Calculated properties

## Be2BPN4 (space group #7)
DFT-r2SCAN results
unit-cell volume (Z = 4): 231.4 Å³

## In2Se (space group #63)
r2SCAN+rVV10 results
unit-cell volume (Z = 4): 314.5 Å³

## AlB2-type MgB2 (space group P6/mmm)
DFT-r2SCAN results
unit-cell volume: 28.62 Å³
number of formula units Z: 1
volume per atom: 9.540 Å³

## Li2In4AlAs3Se4 (space group #119)
r2SCAN+rVV10 results
unit-cell volume (Z = 2): 724.4 Å³

## Pd3Ni4 (space group #160)
DFT-r2SCAN results
unit-cell volume (hexagonal axes, 21 atoms): 266.9 Å³

## CrGe (space group #198)
HISS results
remark: doubtful
unit-cell volume: 134.7 Å³
number of formula units Z: 4

## K4AuI2Cl (space group P-1)
DFT-PBEsol results
unit-cell volume: 611.7 Å³
number of formula units Z: 2

## Ag3In (space group #164)
DFT (LDA) results
unit-cell volume (Z = 1): 70.99 Å³
volume per atom: 17.75 Å³

## RbNa6Hg4 (space group #187)
DFT-r2SCAN results
unit-cell volume (Z = 1): 342.3 Å³

## MnCo (space group #187)
DFT-PBEsol results
unit-cell volume: 20.06 Å³
number of atoms in the cell: 2

## Sr2CaMgCl8 (space group Immm)
DFT-PBEsol results
unit-cell volume: 683.0 Å³
number of formula units Z: 2

## Y2Ir3Zn (space group R-3m)
DFT-HSE06 results
unit-cell volume (hexagonal axes, 18 atoms): 318.1 Å³

## Ba3Cu2O5 (space group #71)
DFT-r2SCAN results
unit-cell volume: 324.8 Å³
number of atoms in the cell: 20
volume per atom: 16.24 Å³

## HfPd5Zn (space group P4/mmm)
DFT-HSE06 results
unit-cell volume: 113.2 Å³
number of atoms in the cell: 7

## cubic Li3Sb
rMS-RPBEl results
unit-cell volume: 286.7 Å³
number of formula units Z: 4

## antifluorite Rb2Se (space group #225)
CHGNet 0.3.0 (machine-learned potential) results
unit-cell volume (Z = 4): 532.3 Å³

## Tl2Ba2CuO6 (space group Cmce)
PET-MAD-S 1.6 (machine-learned potential) results
unit-cell volume: 704.3 Å³
number of formula units Z: 4

## Ti2NbCN2 (space group I4/mmm)
PET-MAD-S 1.6 (machine-learned potential) results
unit-cell volume: 122.3 Å³
number of formula units Z: 2
volume per atom: 10.19 Å³

## K2OSeCl4 (space group #99)
DFT-r2SCAN results
unit-cell volume: 220.3 Å³
number of atoms in the cell: 8
volume per atom: 27.54 Å³

## α-quartz SiO2 (space group #154)
r2SCAN+D3(BJ) results
unit-cell volume (Z = 3): 111.0 Å³
volume per atom: 12.34 Å³

## KNaO (space group #156)
B3PW91 results
unit-cell volume: 61.56 Å³
number of atoms in the cell: 3
volume per atom: 20.52 Å³

## NaNbO3 (space group #99)
DFT (LDA) results
unit-cell volume (5 atoms): 59.67 Å³
volume per atom: 11.93 Å³

## CsCl-type TaMo
DFT-PBEsol results
unit-cell volume: 32.64 Å³
number of atoms in the cell: 2

## LaMgGeH (space group P-6m2)
DFT-r2SCAN results
unit-cell volume: 75.64 Å³
number of atoms in the cell: 4

## SrCa3Pt2Pd (space group #160)
SOGGA11 results
unit-cell volume (hexagonal axes, 21 atoms): 562.3 Å³

## La2NiSb (space group #62)
r2SCAN+rVV10 results
unit-cell volume (16 atoms): 438.4 Å³
volume per atom: 27.40 Å³

## Mg6AlGe (space group #123)
LAK results
unit-cell volume: 160.7 Å³
number of formula units Z: 1

## SrCuSF (space group #129)
r2SCAN+D3(BJ) results
unit-cell volume (Z = 2): 132.0 Å³

## ZrPb (space group #63)
DFT-PBEsol results
unit-cell volume (Z = 4): 192.6 Å³

## MgCd2SeTe2 (space group #8)
DFT-PBEsol results
unit-cell volume: 380.3 Å³
number of atoms in the cell: 12

## S (space group Pm-3m)
CHGNet 0.3.0 (machine-learned potential) results
unit-cell volume (1 atom): 16.83 Å³

## rutile NbO2 (space group P42/mnm)
PET-OMat-S (machine-learned potential) results
unit-cell volume: 73.70 Å³
number of formula units Z: 2